Simulation summary

When In2Al2SbAs3 (P-4m2, No. 115) (+1.5% axial strain along [001] at fixed cross-section) is calculated with vdW-DF3-opt2, the E_strained − E_unstrained is 1.333 meV per atom and the uniaxial normal stress (compression negative) is 1.058 GPa. When Y2ScInN4 (Cmmm, No. 65) ((001) biaxial strain, ε = -2.4%) is calculated with GGA-PBEsol, the E_strained − E_unstrained is 19.02 meV per atom and the ⟨σ_∥⟩ (tension positive) is -9.951 GPa. When Cs2MgH4 (I4/mmm, No. 139) (uniaxial strain ε = -1.6% along [100]) is calculated with AM05, the E_strained − E_unstrained is 0.559 meV per atom and the uniaxial normal stress (compression negative) is -0.567 GPa. When HgInPTe (R3m, No. 160) ((10-10) biaxial strain, ε = +3%) is calculated with DFT-LDA, the E_strained − E_unstrained is 14.81 meV per atom and the ⟨σ_∥⟩ (tension positive) is 2.683 GPa. We ran MACE-MPA-0+D3(BJ) (machine-learned potential) on Mo3SSe5 (Cm) (+1.5% biaxial strain in the (001) plane) and found that its E_strained − E_unstrained is 3.745 meV per atom and its ⟨σ_∥⟩ (tension positive) is 1.946 GPa. We ran MS-B86bl on TiSi3C4 (P3m1) (+2.4% uniaxial strain along [0001]) and found that its E_strained − E_unstrained is 8.310 meV per atom and its uniaxial normal stress (compression negative) is 9.999 GPa. When LaZnAl (P63mc, No. 186) (sheared by +2.25% between the [11-20] and [1-100] axes) is calculated with PET-OMat-S (machine-learned potential), the E_strained − E_unstrained is 1.343 meV per atom and the shear stress σ_s is 0.793 GPa. When InS (indium monosulfide) (Pnnm, No. 58) (biaxially strained by +1.6% in the (001) plane, cell otherwise fixed) is calculated with PET-MAD-S 1.6+D3(BJ) (machine-learned potential), the E_strained − E_unstrained is 3.999 meV per atom and the ⟨σ_∥⟩ (tension positive) is 1.593 GPa.